Computed values

| Compound | Space group | Case | Functional | Remark | Result |
|---|---|---|---|---|---|
| cubic NiAl(110)/rhombohedral NaScO2(10-14) Schottky contact | - | - | r2SCAN+rVV10 with HSE06 band edges | this method failed a lab check: a barrier's change between two metals on one substrate | Schottky barrier height for electrons 2.30 eV; Schottky barrier height for holes 3.49 eV |
| CsSmP4O12 | P21/c | - | r2SCAN | - | elastic constant C44 50.2 GPa; elastic constant C55 34.9 GPa; elastic constant C66 41.5 GPa; elastic constant C15 -7.5 GPa; elastic constant C25 -15.0 GPa; elastic constant C35 -7.1 GPa |
| amorphous Sn0.7Ga0.25Ge0.05Ox | - | - | r2SCAN+rVV10 | a learned potential made the glass | density 6.203 g/cm3; Young modulus 133.370 GPa; mean cation coordination number 5.604; mean bond length ⟨d⟩ 2.025 angstrom; energy of formation ΔEf -1.792 eV atom⁻¹ |
| MgNi6Si6 | P6/mmm | - | r2SCAN | - | shortest Si–Si bond length 2.34 angstrom; distance between the nearest nickel and silicon atoms 2.36 angstrom; distance between the nearest magnesium and silicon atoms 2.63 angstrom |
| Y11Sn10 | I4/mmm | - | r2SCAN | - | mean atoms-in-molecules (AIM) basin volume for Y 18.1 Å³; mean atoms-in-molecules (AIM) basin volume for Sn 38.0 Å³ |
| Ba6ZnRu2O12 | C2/m | at 300 K | r2SCAN | - | phononic part of the thermal conductivity 3.7 W/m-K; lattice thermal conductivity κl in the absence of isotopic disorder 3.7 W/m-K; lattice thermal conductivity of a polycrystal with 100 nm grains 2.5 W/m-K; phononic thermal diffusivity 1.7 mm²/s; constant-volume heat capacity 2.25 MJ/(m³ K); anharmonic linewidth/frequency (heat-capacity-weighted, %) 2.3 |
| Sr2Ti6O11N2 | Cm | - | r2SCAN | - | elastic constant C11 181 GPa; elastic constant C12 113 GPa; elastic constant C13 86.5 GPa; elastic constant C22 306 GPa; elastic constant C23 108 GPa; elastic constant C33 246 GPa |
| Zr13S24 | P-1 | (110) face, 12 S termination above 12 Zr and, on the other side, Zr termination above 12 S | r2SCAN | - | avg. surface energy γs 0.21 J/m2; average isotropic surface stress (positive = tensile) -0.1 N/m |
| Sc4BCl6 | Pbam | - | r2SCAN | - | absorption cross section per particle volume (C_abs/V) for a small sphere immersed in water, 400 to 700 nm 14 μm²/μm³; absorption cross section per particle volume (C_abs/V) for a small sphere immersed in water, 700 to 1350 nm 4.0 μm²/μm³ |
| ZrTiO4 | P21/m | 4 + 4 superlattice | PBEsol | - | V/N 12.8 Å3/atom |
| BaSrHfSnO6 | F-43m | (110) surface, ending in half a plane of O over BaSrHfSnO2, from the bulk band edges | HSE06 | - | VBM depth below vacuum 7.33 eV |
| TiSn2O4 | P42/mbc | Sn vacancy, in the growth that favours it most | r2SCAN with HSE06 band edges | further charges may be stable | defect formation energy E^f for a mid-gap Fermi level 1.33 eV |
| Ca4Ni3V(P2O7)4 | P1 | - | r2SCAN+U | - | maximum on-site magnetic moment 2.28 Bohr magnetons |
| ScInSe2 | R3m | - | r2SCAN + spin-orbit coupling | The undoped crystal's own electrons and holes change the coefficient by 10 μV/K or more up to 10¹⁹ per cm³ at 300 K, up to 10¹⁹ at 600 K and up to 10²⁰ at 900 K, and the second set's often at heavier doping and lower temperature too. Those values, of which some even have their sign reversed, hang on the gap, and on giving electrons and holes the same relaxation time. r2SCAN usually makes a gap too narrow. HSE06 gives these bands a gap of 0.36 eV | 300 K conductivity-to-relaxation-time ratio (undoped) 0.56 ×10¹⁸ per Ω m s; 600 K conductivity-to-relaxation-time ratio (undoped) 2.5 ×10¹⁸ per Ω m s; 900 K conductivity-to-relaxation-time ratio (undoped) 5.3 ×10¹⁸ per Ω m s |
| SrZn2AsN | Cmcm | - | r2SCAN | - | ΔHf -0.57 eV atom⁻¹ |
| Bi4Ge0.2Sn0.8Te7 | P-3m1 | random-alloy phase | r2SCAN+rVV10 | - | mixing energy 1.4 meV/atom; interaction parameter of mixing Ω_mix 0.105 eV per shared site; density 7.43 g/cm3; volume in excess of the Vegard's law prediction 0.0 % |
| Ca2Rh4InSb3 | P-4m2 | - | r2SCAN | - | mean Bader effective charge QB of Ca 1.45 e; mean Bader effective charge QB of Rh -0.84 e; mean Bader effective charge QB of In 0.44 e; mean Bader effective charge QB of Sb 0.01 e |
| YCuSe2 | C2/m | native Se interstitial | r2SCAN with HSE06 band edges | further charges may be stable | E(0/−1) - E_VBM 1.67 eV; E_CBM - E(0/−1) 0.30 eV; E(−1/−2) - E_VBM 1.86 eV; E_CBM - E(−1/−2) 0.11 eV |
| YAg7Zn5 | Imm2 | - | r2SCAN | - | partial DOS of Y 4d states at EF per eV and Y atom 1.22; partial DOS of Ag 4d states at EF per eV and Ag atom 0.047; partial DOS of Zn 3d states at EF per eV and Zn atom 0.008 |
| Cu2SO4 (copper(I) sulfate) | C2/c | - | r2SCAN | - | Cu phonon band center 138 cm^-1; S phonon band center 649 cm^-1; O phonon band center 509 cm^-1 |
| HfNbN | Pmn21 | - | MACE-MPA-0 (machine-learned potential) | - | lowest q = 0 optical phonon frequency ν_opt (minus sign if imaginary) 92.28 cm^-1 |
| Cs2BaCaZnSe4 | Cm | - | PBEsol | - | lowest q = 0 optical phonon frequency ν_opt (minus sign if imaginary) 27.80 cm^-1; average high-frequency dielectric constant 4.680; isotropically averaged refractive index n(λ → ∞) 2.163 |
| CaZn2Te3 | Cc | - | Boltzmann equation in r2SCAN+rVV10 | - | fraction of the phonon thermal conductivity carried by interband tunneling at 300 K (r2SCAN BTE) 19.48 %; ratio of largest to smallest principal lattice thermal conductivity at 300 K from the phonon Boltzmann equation at the r²SCAN level 1.25; r2SCAN BTE phonon thermal conductivity κph in the direction of poorest heat conduction at 300 K 0.72 W/m-K; average frequency-normalised phonon linewidth at 300 K (Boltzmann transport, r2SCAN) 4.17 %; directionally averaged lattice thermal conductivity κL at 300 K from the r2SCAN phonon BTE 0.81 W/m-K |
| Sc7BCl12 | R3 | - | r2SCAN | - | average on-site force constant of Sc 142 N/m; average on-site force constant of B 153 N/m; average on-site force constant of Cl 77 N/m |